First-principles data

melt-quenched amorphous (Al2O3)0.362(SiO2)0.29(HfO2)0.261(La2O3)0.087
functional: r²SCAN+rVV10
remark: a learned potential made the glass
Cahill-Pohl minimum thermal conductivity at 300 K: 1.1 W/mK
high-temperature limit of the Cahill-Pohl minimum thermal conductivity: 1.3 W/mK
speed of sound (longitudinal): 5.75 km/s
shear sound velocity: 3.11 km/s

melt-quenched amorphous (SiO2)0.674(CaO)0.221(La2O3)0.105
functional: r²SCAN+rVV10
remark: a learned potential made the glass
Cahill-Pohl minimum thermal conductivity at 300 K: 0.92 W/mK
high-temperature limit of the Cahill-Pohl minimum thermal conductivity: 1.0 W/mK
speed of sound (longitudinal): 5.15 km/s
shear sound velocity: 2.78 km/s

melt-quenched amorphous (La2O3)0.333(HfO2)0.533(PbO)0.133
functional: r²SCAN+rVV10
remark: a learned potential made the glass
Cahill-Pohl minimum thermal conductivity at 300 K: 0.71 W/mK
high-temperature limit of the Cahill-Pohl minimum thermal conductivity: 0.76 W/mK
speed of sound (longitudinal): 4.17 km/s
shear sound velocity: 2.13 km/s

amorphous C51H31Si18 at 1.798 g/cm³
functional: r²SCAN+rVV10
remark: a learned potential made the glass
Cahill-Pohl minimum thermal conductivity at 300 K: 1.5 W/mK
high-temperature limit of the Cahill-Pohl minimum thermal conductivity: 1.9 W/mK
speed of sound (longitudinal): 7.69 km/s
shear sound velocity: 4.50 km/s

melt-quenched amorphous (SiO2)0.788(Al2O3)0.079(Y2O3)0.079(B2O3)0.055
functional: r²SCAN+rVV10
remark: a learned potential made the glass
Cahill-Pohl minimum thermal conductivity at 300 K: 0.99 W/mK
high-temperature limit of the Cahill-Pohl minimum thermal conductivity: 1.1 W/mK
speed of sound (longitudinal): 5.41 km/s
shear sound velocity: 3.10 km/s

amorphous Si85N15 at 2.255 g/cm³
functional: r²SCAN+rVV10
remark: a learned potential made the glass
Cahill-Pohl minimum thermal conductivity at 300 K: 1.1 W/mK
high-temperature limit of the Cahill-Pohl minimum thermal conductivity: 1.3 W/mK
speed of sound (longitudinal): 7.70 km/s
shear sound velocity: 4.66 km/s

amorphous La88Al12 oxide
functional: r²SCAN+rVV10
remark: a learned potential made the glass
Cahill-Pohl minimum thermal conductivity at 300 K: 0.73 W/mK
high-temperature limit of the Cahill-Pohl minimum thermal conductivity: 0.79 W/mK
speed of sound (longitudinal): 4.57 km/s
shear sound velocity: 2.30 km/s

melt-quenched amorphous (Ta2O5)0.7(La2O3)0.3
functional: r²SCAN+rVV10
remark: a learned potential made the glass
Cahill-Pohl minimum thermal conductivity at 300 K: 0.76 W/mK
high-temperature limit of the Cahill-Pohl minimum thermal conductivity: 0.81 W/mK
speed of sound (longitudinal): 4.16 km/s
shear sound velocity: 2.18 km/s